Eu₂ZnAs₂ (space group P6₃mc) was studied in PBE+U, where its volume per atom equals 26.9 Å^3/atom.
Within r²SCAN with HSE06 band edges, Bi on the Sr site (BiSr) in SrBi₆O₄(PO₄)₄ (space group P1̄) (growth conditions most conducive to defect formation) is found to have an E_f(q = +1, EF = E_VBM) of -3.58 eV, an E_f(q = 0, EF = E_VBM) of 0.21 eV and an E_f(q = -1, EF = E_VBM) of 4.46 eV.
La₂Ni₃Cu (space group Fmmm) was studied in r²SCAN, where its La 5d partial density of states at the Fermi level per eV per La atom equals 0.58, its La 4f partial density of states at the Fermi level per eV per La atom equals 0.042, its Ni 3d partial density of states at the Fermi level per eV per Ni atom equals 0.37 and its Cu 3d partial density of states at the Fermi level per eV per Cu atom equals 0.092.
A (001)-oriented film of AgSnMnTe₃ (thickness t ≈ 9 Å (ordered-cell indices), S substitution at the outermost Te sites) was studied in HSE06, where its E_vac − EF equals 5.10 eV.
TaW3 (space group P4/mmm) was studied in r²SCAN, where its average QTAIM atomic volume of Ta equals 14.0 Å3 and its average QTAIM atomic volume of W equals 17.1 Å3.
Ba₄La₈Fe₈O₂₉ (space group P2) was studied in r²SCAN+U, where its mass per unit volume equals 6.54 g/cm^3.
Within HSE06, SrScPuO₆ (space group P3̄1c) is found to have a theoretical minimum direct band gap of 3.22 eV.
Within MACE-MPA-0+D3(BJ) (machine-learned potential), carbon diselenide (space group Pbcn) (remark: doubtful: it relaxed to a cell whose proportions differ from the given one's by over 8%) is found to have a volume per atom of 28.5 Å^3/atom.
Within r²SCAN, the (100) surface of GaAlP2 (space group C2/m) (19.3 Å film) is found to have an E_vac − E_CBM of 3.93 eV.
Within r²SCAN, SrAcZn2 (space group Fm-3m) is found to have a free-carrier plasma energy without interband screening of 4.58 eV, a lowest plasmon excitation energy of 10.56 eV, a negative of the ratio of the real to the imaginary part of the permittivity at 633 nm of 0.22, a percentage of solar radiation absorbed by an opaque slab of 35 %, a visible transmittance T_vis at a film thickness of 10 nm of 21 % and a mean ε2 over 800–2500 nm (interband only, no Drude term) of 34.
CaIn2SiGe (space group C2/m) was studied in rev-vdW-DF2 (remark: doubtful: it includes the strain energy of another functional's geometry), where its enthalpy of mixing ΔH_mix from the P3̄m1 end members CaIn₂Ge₂ and CaIn₂Si₂ equals 1.034 meV/atom.
TiTa₂P (space group Cmcm) was studied in r²SCAN (remark: metallic, and in good metals electrons carry most of the heat), where its bulk/shear modulus ratio equals 2.07, its speed of longitudinal sound waves equals 5.36 km s⁻¹, its S-wave velocity VS equals 2.90 km s⁻¹, its average sound speed v_avg equals 3.24 km s⁻¹, its ΘD equals 381 K and its κL,min equals 0.97 W/m-K.
Within r²SCAN, Li₄HF₃ (space group Pm3̄m) (+0.75% uniaxial strain parallel to [111]) (remark: doubtful: the differences between the cells may be largely numerical noise or rounding) is found to have an electron effective mass m* of 1.30 mₑ.
Re(0001) on ZrO2(111) (baddeleyite structure) was studied in r²SCAN+rVV10 (remark: this method failed a lab check: a work of adhesion's change between two substrates), where its W_sep equals 1.62 J/m², its min(W_sep, 2γ_metal) equals 1.62 J/m² and its Young contact angle θY equals 120 °.
Tl₂BaSe₂ (space group R3̄m) was studied in HSE06+D3, where its enthalpy of formation equals -1.17 eV atom⁻¹.
Sr₂PdO₃ (space group Immm) was studied in HSE06, where its theoretical minimum direct band gap equals 2.29 eV.
CsCeTeS (space group P6̄m2) was studied in r²SCAN+rVV10 shifted to the HSE06 gap, where its refractive index in the long-wavelength limit equals 2.22, its electronic dielectric constant equals 4.91, its optical constant n at 589 nm equals 2.35, its optical anisotropy Δn in the long-wavelength limit equals 0.073, its 589 nm birefringence equals 0.113 and its direct absorption onset at α = 1 μm⁻¹ equals 2.33 eV.
ordered Mg₁.₅Zn₀.₅SnO₃ (space group Pm) was studied in HSE06+BSE, where its binding energy of the lowest zero-momentum exciton equals 0.471 eV and its lowest dipole-allowed exciton energy equals 2.388 eV.
Within r²SCAN, NbSb2 (space group C2/m) is found to have a dν/dP of the highest-wavenumber mode of 4.1 cm-1/GPa, a −d ln ω_max/d ln V of 1.69, a min. Grüneisen γ (modes ≥ 50 cm-1) of 0.8 and an incompressibility of 102 GPa.
Within r²SCAN, Rb₃(B₁₂H₁₂)At (space group R3̄m) is found to have an average QTAIM charge of Rb of 0.87 e, an average QTAIM charge of B of 0.50 e, an average QTAIM charge of H of -0.66 e and an average QTAIM charge of At of -0.75 e.
BaAu₂InS₄ (space group I222) was studied in r²SCAN+rVV10, where its average QTAIM atomic volume of Ba equals 25.6 Å3, its average QTAIM atomic volume of Au equals 23.3 Å3, its average QTAIM atomic volume of In equals 17.4 Å3 and its average QTAIM atomic volume of S equals 25.8 Å3.
Se₂S (space group P2₁) (at 8 GPa) was studied in LDA, where its theoretical lowest direct band-gap energy E_dir equals 1.202 eV.
Within r²SCAN+SOC, CuPt-ordered InAs₀.₅P₀.₅ (remark: The undoped crystal's own electrons and holes change the coefficient by 10 μV/K or more up to 10¹⁸ per cm³ at 600 K and up to 10¹⁹ at 900 K, and the second set's often at heavier doping and lower temperature too. Those values, of which some even have their sign reversed, hang on the gap, and on giving electrons and holes the same relaxation time. r2SCAN usually makes a gap too narrow. HSE06 gives these bands a gap of 0.74 eV) is found to have a S (undoped, τ ∝ 1/DOS, 300 K) of -758 μV/K, a S (undoped, τ ∝ 1/DOS, 600 K) of -362 μV/K and a S (undoped, τ ∝ 1/DOS, 900 K) of -230 μV/K.
Within r²SCAN+rVV10, Fr₂SnCl₄ (space group I4/mmm) is found to have an average QTAIM atomic volume of Fr of 44.8 Å3, an average QTAIM atomic volume of Sn of 20.7 Å3 and an average QTAIM atomic volume of Cl of 35.4 Å3.
Within r²SCAN, La₄CoAu (space group C2/c) (remark: elastically unstable) is found to have a mass per unit volume of 7.23 g/cm^3.
ordered In₀.₇₅Al₀.₂₅As₀.₅P₀.₅ (space group Cmm2) was studied in PET-OMAD-S (machine-learned potential), where its highest zone-center phonon frequency of the computed cell equals 382.0 cm-1.
LaAlN₂ (space group P3₁21) was studied in r²SCAN, where its maximum electromechanical coupling coefficient k_t² equals 1.3 %, its maximum longitudinal piezoelectric strain coefficient equals 4.8 pC/N, its piezoelectric coefficient e33 along the direction of its maximum equals 0.77 C m⁻², its max. clamped-film piezoelectric constant e31,f equals 1.17 C m⁻², its g33,max equals 27.3 mV m/N and its max. harvester FoM e31,f²/ε equals 8.1 GPa.
Within r²SCAN+rVV10 with HSE06 band edges, I4/mmm WSi2(110) on Cmc21 Bi2GeO5(100) (remark: this method failed a lab check: a barrier's change between two metals on one substrate) is found to have an n-type barrier height of 0.413 eV and a p-type barrier height of 3.12 eV.
Na₄BaSb₂ (space group R3̄m) (with the lattice vectors of Na₄BaAs₂) was studied in HSE06, where its lowest zone-center optical phonon frequency (negative if imaginary) equals 49.34 cm-1.
Within r²SCAN, Fe-57 Moessbauer spectrometry of Ti₆Fe₅ (space group Immm) is found to have a ⟨δ⟩ relative to α-Fe of -0.37 mm/s.
BaTa₂F₁₁ (space group Ibam) was studied in HSE06, where its highest Ta on-site moment magnitude within atom-centered spheres equals 0.20 Bohr magnetons.
CuHgPO4 (space group C2/m) was studied in r²SCAN, where its maximum local spin magnetic moment μ_spin within a sphere equals 0.68 Bohr magnetons.